DFT results

Calculations on TaIBr4 [Pmmn] with HSEsol yield a total spin moment per formula unit of 0.00 μB. With r²SCAN, we obtain for Lu2Y3In3 [P63/mcm] a total spin moment per formula unit of 0.9 μB. Calculations on La7HgBr12 [R-3] with r²SCAN+rVV10 yield a total spin moment per formula unit of 0.00 μB. Calculations on BaPo [Fm-3m] with r²SCAN+rVV10 yield a total spin moment per formula unit of 0.00 μB.